Simulation summary

- MoIr7 (Fm-3m): r2SCAN meta-GGA modulus of rigidity 239 GPa, Young's modulus E 590 GPa, lateral contraction ratio ν 0.23, mass per unit volume 20.9 g cm⁻³, hydrostatic bulk modulus 369 GPa, universal anisotropy index A^U 0.20
- Sc2ZrN3 (I4/mmm): r2SCAN meta-GGA modulus of rigidity 177 GPa, Young's modulus E 423 GPa
- La3Pd2Zn4 (C2/m): r2SCAN meta-GGA modulus of rigidity 15.1 GPa, Young's modulus E 42.1 GPa, lateral contraction ratio ν 0.39, mass per unit volume 7.29 g cm⁻³, hydrostatic bulk modulus 60.7 GPa, universal anisotropy index A^U 0.40
- RbY(TeO3)2 (Pnma): r2SCAN meta-GGA modulus of rigidity 21.1 GPa, Young's modulus E 50.3 GPa, lateral contraction ratio ν 0.19, mass per unit volume 4.80 g cm⁻³, hydrostatic bulk modulus 20.4 GPa, universal anisotropy index A^U 2.6